When orthorhombic In2Ba3Si3 (Cmcm) is calculated with HSE06 hybrid DFT, the calculated band gap is 0.00 eV.
When tetragonal Pd21Ge8 (I41/a) is calculated with r2SCAN meta-GGA, the highest phonon frequency is 245 cm-1, the mean phonon frequency is 139 cm-1, the Debye temperature of the mean phonon frequency is 267 K, the widest phonon gap is 0 cm-1, the zero point energy is 25.8 meV/atom and the isochoric specific heat at 298 K is 0.246 J/(g K).
When hexagonal Bi2Zn2Ba2O (P63/mmc) is calculated with r²SCAN with spin–orbit coupling (remark: The undoped crystal's own electrons and holes change the coefficient by 10 μV/K or more up to 10¹⁸ per cm³ at 300 K, up to 10¹⁹ at 600 K and up to 10²⁰ at 900 K, and the second set's often at heavier doping and lower temperature too. Those values, of which some even have their sign reversed, hang on the gap, and on giving electrons and holes the same relaxation time. r2SCAN can close a real gap), the undoped conductivity over relaxation time (300 K) is 0.38 ×10¹⁸ per Ω m s, the undoped conductivity over relaxation time (600 K) is 1.3 ×10¹⁸ per Ω m s and the undoped conductivity over relaxation time (900 K) is 2.9 ×10¹⁸ per Ω m s.
When orthorhombic Pd2BaGe (Cmcm) is calculated with r2SCAN meta-GGA, the states at the Fermi level per eV per atom of its element (Ba 5d) is 0.45, the states at the Fermi level per eV per atom of its element (Pd 4d) is 0.21, the states at the Fermi level per eV per atom of its element (Ge 4s) is 0.057 and the states at the Fermi level per eV per atom of its element (Ge 4p) is 0.47.